AgCrP$_{2}$Se$_{6}$ (space group C2/c) / r2SCAN+rVV10 / energy barrier for interlayer sliding 1.63 meV/Å^2 / interlayer slip barrier (harder-to-shear interface if there are two) 1.63 meV/Å^2